* orthorhombic Al₃B₂P₅ in Imm2: SevenNet-0 (machine-learned potential) cell volume V 336.3 Å³, number of atoms in the cell 20
* orthorhombic GeLaPdSi in Amm2: hybrid DFT (HSE06) cell volume V 323.6 Å³, number of atoms in the cell 16
* hexagonal molybdenum in P6₃/mmc: RPBE cell volume V (2 atoms) 32.77 Å³
* tetragonal AgAuCs₁₀O₄Te₂ in I4/mmm: DFT (r2SCAN) cell volume V 1417 Å³, number of atoms in the cell 36
* tetragonal GeMg₂P₄Sn in I-4: DFT (r2SCAN) cell volume V 376.4 Å³, number of formula units Z 2
* monoclinic BMgNaO₃ in C2/c: DFT-PBEsol cell volume V (Z = 4) 239.2 Å³
* Hf4Ge7MoF32 in Pm: r²SCAN+rVV10 cell volume V (44 atoms) 680.2 Å³
* rhombohedral cobalt monoxide in R3m: rigid-ion Morse (force field) (remark: doubtful) cell volume V (hexagonal axes, Z = 3) 72.07 Å³
* triclinic C₁₄H₁₄N₄O₆ in P-1: r²SCAN+D3(BJ)-ATM cell volume V (38 atoms) 332.8 Å³
* tetragonal Al₂S₅SrZn in I4/mcm: DFT (r2SCAN) cell volume V 726.1 Å³, number of atoms in the cell 36
* monoclinic CdHg₂Mg₃Te₆ in Pm: SevenNet-l3i5 (machine-learned potential) cell volume V 430.1 Å³, number of formula units Z 1, volume per atom 35.84 Å³
* NaLiNb2O6 in R3: DFT-PBEsol cell volume V (hexagonal axes, 30 atoms) 340.6 Å³
* monoclinic MoNb₄Ta₂ in C2/m: DFT-PBEsol cell volume V (14 atoms) 240.4 Å³
* rhombohedral B₁₆BeNi₇O₄₈Sn₈ in R-3: r²SCAN+U cell volume V (hexagonal axes) 2244 Å³, number of formula units Z 3
* rhombohedral Cu₅Ni₂ in R-3m: SevenNet-0 (machine-learned potential) cell volume V (hexagonal axes, 21 atoms) 239.1 Å³
* rhombohedral Pt₆Ta₇ in R-3m: DFT-PBEsol cell volume V (hexagonal axes) 643.5 Å³, number of atoms in the cell 39, volume per atom 16.50 Å³
* rhombohedral CdMg₃Se₂Te₂ in R3m: DFT-PBEsol cell volume V (hexagonal axes) 720.3 Å³, number of formula units Z 3
* triclinic C₁₄H₁₅FN₂O₂S in P-1: r²SCAN+rVV10 cell volume V (70 atoms) 651.0 Å³
* tetragonal Al₂CuLiS₄ in I-4: hybrid DFT (HSE06) cell volume V 305.3 Å³, number of formula units Z 2, volume per atom 19.08 Å³
* cubic LiSnTl in F-43m: DFT (r2SCAN) cell volume V 322.2 Å³, number of atoms in the cell 12, volume per atom 26.85 Å³
* orthorhombic AgCuNiO₂ in Pnma: PBE+U cell volume V (20 atoms) 256.8 Å³, volume per atom 12.84 Å³
* hexagonal stannic oxide in P6₂22: DFT-PBEsol cell volume V 202.6 Å³, number of formula units Z 3
* orthorhombic O₂PdRb₂ in Immm: DFT-PBEsol cell volume V 175.2 Å³, number of atoms in the cell 10, volume per atom 17.52 Å³
* orthorhombic Au₂B in Pnnm: DFT-PBEsol cell volume V 90.60 Å³, number of formula units Z 2
* rhombohedral Co₂NiSn₂ in R3m: PET-OMat-S (machine-learned potential) cell volume V (hexagonal axes) 222.8 Å³, number of formula units Z 3
* orthorhombic As₂CoFeTaTi in Pmm2: DFT (r2SCAN) cell volume V (18 atoms) 265.7 Å³
* cubic InLi₂Pd in F-43m: RPBE cell volume V (16 atoms) 276.8 Å³
* cubic perovskite lead titanium oxide: DFT (r2SCAN) cell volume V 60.95 Å³, number of atoms in the cell 5, volume per atom 12.19 Å³
* AgMgGaTe3 in Cm: r²SCAN+rVV10 cell volume V (12 atoms) 375.7 Å³, volume per atom 31.31 Å³
* tetragonal Mg₃N₄SnSr in P4₂/m: r²SCANh cell volume V 503.6 Å³, number of atoms in the cell 36
* tetragonal GaPt₂V in I4/mmm: DFT (r2SCAN) cell volume V (Z = 2) 116.8 Å³
* cubic lithium antimonide in Fm-3m: DFT-PBEsol cell volume V (16 atoms) 273.5 Å³